Within r2SCAN, Hf3 P2 Zr2 (C2/m) is found to have an energy above the convex hull of 71 meV per atom, a cohesive energy of 6.25 eV/atom, a Fermi-level density of states of 0.74 per eV per atom, a band-structure Sommerfeld coefficient γ_band of 12.25 mJ/(mol K²), a D_calc of 9.64 g/cm^3 and an E_form (SOC) of -0.934 eV/atom.

Within r2SCAN, Lu1 Pd2 Si1 (Pnma) is found to have an energy above the convex hull of 0.0 meV per atom, a cohesive energy of 5.29 eV/atom, a Fermi-level density of states of 0.30 per eV per atom, a band-structure Sommerfeld coefficient γ_band of 2.84 mJ/(mol K²) and a D_calc of 10.23 g/cm^3.

Within r2SCAN, Cl5 N1 Sc4 (C2/m) is found to have an energy above the convex hull of 25 meV per atom, a cohesive energy of 4.86 eV/atom, a Fermi-level density of states of 0.14 per eV per atom, a band-structure Sommerfeld coefficient γ_band of 3.3 mJ/(mol K²) and a D_calc of 3.20 g/cm^3.

Pt2 Sc1 Zr1 (Amm2) was studied in r2SCAN, where its energy above the convex hull equals 21 meV per atom, its cohesive energy equals 6.51 eV/atom, its Fermi-level density of states equals 0.59 per eV per atom, its band-structure Sommerfeld coefficient γ_band equals 5.60 mJ/(mol K²), its D_calc equals 11.6 g/cm^3 and its E_form (SOC) equals -1.228 eV/atom.

Al3 Ni1 Rh2 (P4/mmm) was studied in r2SCAN, where its energy above the convex hull equals 18 meV per atom, its cohesive energy equals 5.37 eV/atom, its Fermi-level density of states equals 0.43 per eV per atom, its band-structure Sommerfeld coefficient γ_band equals 6.06 mJ/(mol K²) and its D_calc equals 7.50 g/cm^3.

Within r2SCAN, As3 P1 Sc8 Se4 (R-3m) is found to have an energy above the convex hull of 9 meV per atom, a cohesive energy of 5.18 eV/atom, a Fermi-level density of states of 0.42 per eV per atom, a band-structure Sommerfeld coefficient γ_band of 15.8 mJ/(mol K²) and a D_calc of 4.76 g/cm^3.

Hf9 In1 Sn2 (P4/mmm) was studied in r2SCAN, where its energy above the convex hull equals 17 meV per atom, its cohesive energy equals 5.75 eV/atom, its Fermi-level density of states equals 0.58 per eV per atom, its band-structure Sommerfeld coefficient γ_band equals 16.3 mJ/(mol K²), its D_calc equals 12.59 g/cm^3 and its E_form (SOC) equals -0.237 eV/atom.

Cu1 O8 Pt3 (R-3m) was studied in r2SCAN+U+rVV10, where its energy above the convex hull equals 122 meV per atom, its Fermi-level density of states equals 0.01 per eV per atom, its band-structure Sommerfeld coefficient γ_band equals 0.2 mJ/(mol K²), its D_calc equals 9.32 g/cm^3 and its E_form (SOC) equals -0.568 eV/atom.

Within r2SCAN, Au3 Ni1 Zn6 (P2_1/m) is found to have an energy above the convex hull of 38 meV per atom, a cohesive energy of 2.56 eV/atom, a Fermi-level density of states of 0.30 per eV per atom, a band-structure Sommerfeld coefficient γ_band of 7.0 mJ/(mol K²), a D_calc of 11.89 g/cm^3 and an E_form (SOC) of -0.192 eV/atom.

Within r2SCAN, Co1 Pt5 (Cmmm) is found to have an energy above the convex hull of 0.0 meV per atom, a cohesive energy of 5.63 eV/atom, a Fermi-level density of states of 0.97 per eV per atom, a band-structure Sommerfeld coefficient γ_band of 13.68 mJ/(mol K²), a D_calc of 19.38 g/cm^3 and an E_form (SOC) of -0.077 eV/atom.

Within r2SCAN, YNi4Pt (F-43m) is found to have an energy above the convex hull of 99 meV per atom, a cohesive energy of 5.11 eV/atom, a Fermi-level density of states of 1.02 per eV per atom, a band-structure Sommerfeld coefficient γ_band of 14.46 mJ/(mol K²), a D_calc of 10.61 g/cm^3 and an E_form (SOC) of -0.367 eV/atom.

Within r2SCAN, Ru4 Ta1 V3 (R-3m) is found to have an energy above the convex hull of 57 meV per atom, a cohesive energy of 6.21 eV/atom, a Fermi-level density of states of 0.80 per eV per atom, a band-structure Sommerfeld coefficient γ_band of 15.12 mJ/(mol K²), a D_calc of 10.84 g/cm^3 and an E_form (SOC) of -0.320 eV/atom.

Within r2SCAN, Ce2 S1 Se1 (R-3m) is found to have an energy above the convex hull of 0.0 meV per atom, a cohesive energy of 5.61 eV/atom, a Fermi-level density of states of 0.78 per eV per atom, a band-structure Sommerfeld coefficient γ_band of 7.40 mJ/(mol K²) and a D_calc of 6.25 g/cm^3.

Within r2SCAN, Ir1 Sn2 Sr1 (P2_1/m) is found to have an energy above the convex hull of 0.0 meV per atom, a cohesive energy of 4.46 eV/atom, a Fermi-level density of states of 0.49 per eV per atom, a band-structure Sommerfeld coefficient γ_band of 4.60 mJ/(mol K²), a D_calc of 8.29 g/cm^3 and an E_form (SOC) of -0.591 eV/atom.

Al1 Cu3 Ni2 (Cmmm) was studied in r2SCAN, where its energy above the convex hull equals 61 meV per atom, its cohesive energy equals 4.29 eV/atom, its Fermi-level density of states equals 0.33 per eV per atom, its band-structure Sommerfeld coefficient γ_band equals 4.62 mJ/(mol K²) and its D_calc equals 8.18 g/cm^3.

As2 Pd1 Y1 (I4/mmm) was studied in r2SCAN, where its energy above the convex hull equals 144 meV per atom, its cohesive energy equals 4.43 eV/atom, its Fermi-level density of states equals 0.64 per eV per atom, its band-structure Sommerfeld coefficient γ_band equals 6.00 mJ/(mol K²) and its D_calc equals 7.27 g/cm^3.